Simulation summary

Compound	Symmetry	Theory	Mean distance from Cl to its 2 nearest neighbours [Å]
Cd3SbBr2Cl	Pm	HSE06	2.510